Simulation summary

When fairfieldite (Ca2Mn(PO4)2·2H2O) is calculated with hybrid DFT (HSE06), the size of the largest magnetic moment inside any manganese atomic sphere is 4.28 Bohr magnetons.
When trigonal scandium vanadium oxide Sc4V2O9 (space group P-3c1) is calculated with hybrid DFT (HSE06), the size of the largest magnetic moment inside any vanadium atomic sphere is 1.54 Bohr magnetons.